Computed values

| crystal | symmetry | case | functional | remark | result |
|---|---|---|---|---|---|
| AlB2-type YB₂ | - | -1.5% biaxial strain in the (10-10) plane | DFT-r2SCAN | - | mean density of states in a window of roughly ±0.2 eV centred on EF 0.278 states/eV per atom; ⟨vF⟩ 6.524 10⁵ m/s; strain energy 7.337 meV atom⁻¹; mean biaxial stress (tension positive) -6.632 GPa |
| ZrC | - | (001) film, about 12 Å thick, with Ta for the outermost Zr | DFT-PBEsol | - | mean density of states in a window of roughly ±0.2 eV centred on EF 0.165 states/eV per atom |
| Ti₂Sn | P6₃/mmc | - | DFT-PBE | doubtful | mean density of states in a window of roughly ±0.2 eV centred on EF 0.650 states/eV per atom |
| ZnSi(OH)₆ | R3 | - | r2SCAN+rVV10 | - | volumetric mass density 3.34 g/cm³; decomposition energy (negative if stable) 39 meV atom⁻¹; atomisation energy per atom 4.23 eV atom⁻¹ |